First-principles data

crystal; symmetry; method; signed inversion gap at the r2SCAN level (positive if normal, negative if inverted) [eV]
InLi2Sb; Fm-3m; r2SCAN with spin-orbit coupling; -0.62
La2GeI2; R-3m; r2SCAN with spin-orbit coupling; 0.57
BiBa2N; Cmcm; r2SCAN with spin-orbit coupling; 0.20
rucklidgeite (PbBi2Te4); R-3m; r2SCAN with spin-orbit coupling; -0.45
K3Cu3P2; R-3m; r2SCAN with spin-orbit coupling; 1.46
BaCdSbF; P4/nmm; r2SCAN with spin-orbit coupling; 0.72
SnGaLi; P-6m2; r2SCAN with spin-orbit coupling; -0.29
RaPoO3; I4/mcm; r2SCAN with spin-orbit coupling; -1.98
TlIrBr6; R-3m; r2SCAN with spin-orbit coupling; 0.49
TlSbPo2; R-3m; r2SCAN with spin-orbit coupling; 0.22
CaPb2Po3; P-3m1; r2SCAN with spin-orbit coupling; -0.16